Computed values

When monolayer Mo0.25W0.75Se2 stacked on monolayer zirconium nitride iodide is calculated with r2SCAN+rVV10, the binding energy per unit area is 16.2 meV/Å², the interlayer separation is 3.68 angstrom and the potential step due to the interface dipole is 0.0751 eV.

We ran LDA on V5Se4 [I4/m] and found that its electronic density of states near the Fermi level (within about 0.2 eV) is 0.689 states/eV per atom.

When Ru3Sc4BaGe [P4/nmm, #129] is calculated with r2SCAN, the ρ is 6.25 g/cm³, the cohesive energy (E_coh) is 5.21 eV atom⁻¹ and the D(E_F) is 0.62 per eV per atom.

When gamma-SeO2 [Pmc21] is calculated with r2SCAN+rVV10, the highest lattice vibrational frequency is 958 1/cm, the highest long-wavelength LO phonon frequency ω_LO is 958 1/cm, the arithmetic mean of the phonon frequencies is 363 1/cm, the Debye temperature from the mean phonon frequency is 696 K, the max. phononic bandgap width is 136 1/cm and the ZPVE is 67.4 meV per atom.